K5AuP2 [P63/mmc], Ba on Au's site, in the growth that favours it most | r²SCAN+rVV10 with HSE06 band edges (remark: further charges may be stable) | formation energy with Fermi level at valence band top (charge +1): 0.95 eV
RbCu2VS4 [Ama2, No. 40], S interstitial, optimal growth conditions for forming the defect | r²SCAN with HSE06 band edges | formation energy with Fermi level at valence band top (charge +2): 1.17 eV | formation energy with Fermi level at valence band top (charge +1): 0.85 eV | formation energy with Fermi level at valence band top (charge 0): 0.90 eV | formation energy with Fermi level at valence band top (charge -1): 3.00 eV
HZO [P21, No. 4], Y atom occupying a Zr lattice site, optimal growth conditions for forming the defect | r²SCAN with HSE06 band edges | formation energy with Fermi level at valence band top (charge +1): 1.28 eV | formation energy with Fermi level at valence band top (charge 0): 1.77 eV | formation energy with Fermi level at valence band top (charge -1): 2.53 eV
dolomite (calcium magnesium carbonate), Al atom occupying a Mg lattice site, optimal growth conditions for forming the defect | r²SCAN with HSE06 band edges | formation energy with Fermi level at valence band top (charge +1): -2.98 eV | formation energy with Fermi level at valence band top (charge 0): 3.22 eV
2H-SiC [P63mc], interstitial Si, in the growth that favours it most | r²SCAN with HSE06 band edges | formation energy with Fermi level at valence band top (charge +4): 4.07 eV | formation energy with Fermi level at valence band top (charge +3): 4.21 eV | formation energy with Fermi level at valence band top (charge +2): 5.21 eV | formation energy with Fermi level at valence band top (charge +1): 8.00 eV | formation energy with Fermi level at valence band top (charge 0): 10.16 eV | formation energy with Fermi level at valence band top (charge -1): 13.46 eV
Na2Cu2ZrS4 [C2/m], Mg on Na's site, in the growth that favours it most | r²SCAN with HSE06 band edges (remark: further charges may be stable) | formation energy with Fermi level at valence band top (charge +1): 0.90 eV
dicalcium stannide [Pnma, No. 62], B atom occupying a Sn lattice site, optimal growth conditions for forming the defect | r²SCAN with HSE06 band edges | formation energy with Fermi level at valence band top (charge 0): 1.97 eV | formation energy with Fermi level at valence band top (charge -1): 2.09 eV
MgAl2TiO6 [R3, No. 146], H interstitial defect, optimal growth conditions for forming the defect | r²SCAN with HSE06 band edges | formation energy with Fermi level at valence band top (charge +1): -1.77 eV | formation energy with Fermi level at valence band top (charge 0): 2.61 eV | formation energy with Fermi level at valence band top (charge -1): 6.74 eV
KSrCoH6 [F-43m, No. 216], Ba atom occupying a K lattice site, chemical potential limit: equilibrium with host decomposition phases | r²SCAN with HSE06 band edges | formation energy with Fermi level at valence band top (charge +1): -3.36 eV | formation energy with Fermi level at valence band top (charge 0): 0.81 eV
delafossite CuRhO2, O interstitial, optimal growth conditions for forming the defect | r²SCAN with HSE06 band edges (remark: further charges may be stable) | formation energy with Fermi level at valence band top (charge 0): 1.29 eV
Sn2TeS3 [C2/m, No. 12], S-on-Te antisite, optimal growth conditions for forming the defect | r²SCAN+rVV10 with HSE06 band edges (remark: Its formation energy is below zero at every Fermi level, so either the crystal takes up this defect in bulk, or a competing phase that would limit it isn't listed) | formation energy with Fermi level at valence band top (charge +2): -0.13 eV | formation energy with Fermi level at valence band top (charge 0): -0.21 eV
Cu2ScInO4 [P-3m1], N on O's site, site 2d at 1/3 2/3 0.41, in the growth that favours it most | r²SCAN with HSE06 band edges (remark: further charges may be stable) | formation energy with Fermi level at valence band top (charge 0): 3.76 eV | formation energy with Fermi level at valence band top (charge -1): 4.38 eV
N-wollastonite (YSiO2N) [C2/c, No. 15], P atom occupying a Si lattice site, 8f site at (0.08, 0.17, 0.63), most favorable growth conditions for the defect | r²SCAN with HSE06 band edges (remark: further charges may be stable; By its imaginary polar vibration the perfect crystal would distort at 0 K, and these numbers are for the undistorted form) | formation energy with Fermi level at valence band top (charge +1): -3.01 eV | formation energy with Fermi level at valence band top (charge -1): 5.79 eV
Sr3Mg2Cu2As4 [P-3m1, No. 164], O atom occupying an As lattice site, Wyckoff position 2d (1/3, 2/3, 0.61), most favorable growth conditions for the defect | r²SCAN with HSE06 band edges | formation energy with Fermi level at valence band top (charge +1): 1.66 eV
MgCdO2 [R-3m, No. 166], F atom occupying an O lattice site, optimal growth conditions for forming the defect | r²SCAN with HSE06 band edges | formation energy with Fermi level at valence band top (charge +1): -2.03 eV | formation energy with Fermi level at valence band top (charge 0): 0.89 eV
GaAl3N4 [Pmn21, No. 31], N-on-Ga antisite, optimal growth conditions for forming the defect | r²SCAN with HSE06 band edges | formation energy with Fermi level at valence band top (charge +2): 6.14 eV | formation energy with Fermi level at valence band top (charge +1): 7.16 eV | formation energy with Fermi level at valence band top (charge 0): 9.46 eV | formation energy with Fermi level at valence band top (charge -1): 11.91 eV | formation energy with Fermi level at valence band top (charge -3): 19.31 eV | formation energy with Fermi level at valence band top (charge -4): 24.32 eV